[r²SCAN+U] Al1 Fe2 Mo1 O6 in P1, no. 1: crystallographic density Dx = 5.32 g/cm3, decomposition energy ΔEd (compound minus competing phases) = 67 meV atom⁻¹
[r²SCAN+rVV10] P2 S6 V1 in Fdd2, no. 43: crystallographic density Dx = 2.77 g/cm3, cohesive energy of the solid = 3.85 eV atom⁻¹
[r²SCAN] Si2 Tc2 Y1 in I4/mmm, no. 139: crystallographic density Dx = 6.63 g/cm3, decomposition energy ΔEd (compound minus competing phases) = 54 meV atom⁻¹, cohesive energy of the solid = 5.85 eV atom⁻¹, density of states at the Fermi level = 0.87 per eV per atom
[r²SCAN] NaZnSb in Pnma: crystallographic density Dx = 4.98 g/cm3, cohesive energy of the solid = 2.12 eV atom⁻¹
[r²SCAN] H5 Na5 O4 in C2, no. 5: crystallographic density Dx = 2.11 g/cm3, decomposition energy ΔEd (compound minus competing phases) = 10 meV atom⁻¹, cohesive energy of the solid = 3.30 eV atom⁻¹
[r²SCAN+U] Mg4 Ni2 O8 Si1 in I4/mmm, no. 139: crystallographic density Dx = 4.32 g/cm3
[r²SCAN+U] Mn1 O5 Te1 in P-1, no. 2: crystallographic density Dx = 6.01 g/cm3, decomposition energy ΔEd (compound minus competing phases) = 90 meV atom⁻¹
[r²SCAN] DyRh2Sn in I4/mmm: crystallographic density Dx = 11.27 g/cm3, decomposition energy ΔEd (compound minus competing phases) = -16 meV atom⁻¹, density of states at the Fermi level = 0.35 per eV per atom
[r²SCAN] Cs1 Hf1 O3 Rb1 in P2_1/m, no. 11: crystallographic density Dx = 6.02 g/cm3, cohesive energy of the solid = 5.42 eV atom⁻¹
[r²SCAN+rVV10] Ba2 Bi6 Hg1 in Fm-3m, no. 225: crystallographic density Dx = 9.18 g/cm3, cohesive energy of the solid = 2.70 eV atom⁻¹, density of states at the Fermi level = 0.529 per eV per atom
[r²SCAN] Mn1 O5 Sr4 in Pmmm, no. 47: crystallographic density Dx = 5.14 g/cm3, decomposition energy ΔEd (compound minus competing phases) = 17 meV atom⁻¹, cohesive energy of the solid = 5.23 eV atom⁻¹, density of states at the Fermi level = 0.08 per eV per atom
[r²SCAN+U] Ca4 Mn3 O9 in Imm2, no. 44: crystallographic density Dx = 4.13 g/cm3
[r²SCAN] Li1 O4 Sc1 Si1 in I-4, no. 82: crystallographic density Dx = 2.85 g/cm3, cohesive energy of the solid = 6.12 eV atom⁻¹
[r²SCAN] Fe1 I1 K2 O6 in R3, no. 146: crystallographic density Dx = 4.01 g/cm3, cohesive energy of the solid = 3.70 eV atom⁻¹
[r²SCAN+rVV10] Ba3CaP2Cl2 in Cm: crystallographic density Dx = 3.76 g/cm3, decomposition energy ΔEd (compound minus competing phases) = 31 meV atom⁻¹, cohesive energy of the solid = 4.29 eV atom⁻¹
[r²SCAN] Ca3Ni2Se2 in R-3m: crystallographic density Dx = 4.23 g/cm3, cohesive energy of the solid = 4.22 eV atom⁻¹
[r²SCAN] Be2 Pd2 Y1 in I4/mmm, no. 139: crystallographic density Dx = 7.04 g/cm3, cohesive energy of the solid = 4.58 eV atom⁻¹, density of states at the Fermi level = 0.464 per eV per atom
[r²SCAN] C1 N1 Nb1 V1 in R3m, no. 160: crystallographic density Dx = 7.06 g/cm3, decomposition energy ΔEd (compound minus competing phases) = 135 meV atom⁻¹, cohesive energy of the solid = 6.74 eV atom⁻¹, density of states at the Fermi level = 0.42 per eV per atom
[r²SCAN+rVV10] Al1 Ba1 Se4 Y1 in P2_1, no. 4: crystallographic density Dx = 4.88 g/cm3, decomposition energy ΔEd (compound minus competing phases) = 52 meV atom⁻¹, cohesive energy of the solid = 4.89 eV atom⁻¹
[r²SCAN] F6 Si1 V1 in Fm-3m, no. 225: crystallographic density Dx = 3.02 g/cm3, decomposition energy ΔEd (compound minus competing phases) = 25 meV atom⁻¹, cohesive energy of the solid = 5.10 eV atom⁻¹
[r²SCAN] Ba1 Pb3 Pd5 in Cmcm, no. 63, non-spin-polarized: crystallographic density Dx = 10.37 g/cm3, cohesive energy of the solid = 3.87 eV atom⁻¹, density of states at the Fermi level = 0.44 per eV per atom
[r²SCAN+U] K2CrF5 in P4/mmm: crystallographic density Dx = 2.76 g/cm3
[r²SCAN] F2 O4 P1 Sb1 in P4/n, no. 85: crystallographic density Dx = 3.22 g/cm3, decomposition energy ΔEd (compound minus competing phases) = -22 meV atom⁻¹, cohesive energy of the solid = 4.53 eV atom⁻¹
[r²SCAN] Al1 Be1 U1 in C2/m, no. 12, non-spin-polarized: crystallographic density Dx = 9.42 g/cm3, cohesive energy of the solid = 4.27 eV atom⁻¹, density of states at the Fermi level = 1.131 per eV per atom
[r²SCAN+rVV10] Cs1 Fe1 Te2 in C2/m, no. 12: crystallographic density Dx = 5.07 g/cm3, decomposition energy ΔEd (compound minus competing phases) = -11 meV atom⁻¹, cohesive energy of the solid = 3.35 eV atom⁻¹
[vdW-DF3-opt2] Nb2CS2 in R-3m: crystallographic density Dx = 5.56 g/cm3, density of states at the Fermi level = 0.16 per eV per atom
[r²SCAN] Cs2HgSn in P-62m: crystallographic density Dx = 4.79 g/cm3, cohesive energy of the solid = 1.51 eV atom⁻¹, density of states at the Fermi level = 0.179 per eV per atom
[r²SCAN+rVV10] Cs1 Lu1 S2 in R-3m, no. 166: crystallographic density Dx = 5.66 g/cm3, decomposition energy ΔEd (compound minus competing phases) = -85 meV atom⁻¹, cohesive energy of the solid = 5.00 eV atom⁻¹
[vdW-DF3-opt2] H3 Li1 N4 W2 in P3m1, no. 156: crystallographic density Dx = 7.64 g/cm3, decomposition energy ΔEd (compound minus competing phases) = 7 meV atom⁻¹
[r²SCAN+rVV10] Au1 Li3 S2 in Ibam, no. 72: crystallographic density Dx = 4.64 g/cm3, decomposition energy ΔEd (compound minus competing phases) = -4 meV atom⁻¹, cohesive energy of the solid = 3.63 eV atom⁻¹
[r²SCAN+rVV10] Au1 Te5 Zr1 in Cmcm, no. 63: crystallographic density Dx = 6.84 g/cm3, decomposition energy ΔEd (compound minus competing phases) = 18 meV atom⁻¹, cohesive energy of the solid = 3.68 eV atom⁻¹, density of states at the Fermi level = 0.23 per eV per atom
[r²SCAN] TaTcP in Pnma: crystallographic density Dx = 11.97 g/cm3, decomposition energy ΔEd (compound minus competing phases) = 26 meV atom⁻¹, cohesive energy of the solid = 6.59 eV atom⁻¹, density of states at the Fermi level = 0.57 per eV per atom